Simulation summary

According to r²SCAN, TaNbV4 (space group F-43m) has a conventional cell volume of 360.7 Å³ and a number of atoms in the cell of 24. According to r²SCAN, NaNbN2 (space group R-3m) has a volume of the unit cell (hexagonal axes) of 142.9 Å³, a number of atoms in the cell of 12 and a volume per atom of 11.91 Å³. According to r²SCAN, Mn2Fe2NiIrGa2 (space group P-4m2, tetragonal) has a conventional cell volume of 101.1 Å³ and a number of formula units Z of 1. According to PET-MAD-S 1.6 (machine-learned potential), ZrIr2In (space group I4/mmm, tetragonal) has a unit-cell volume (8 atoms) of 136.9 Å³.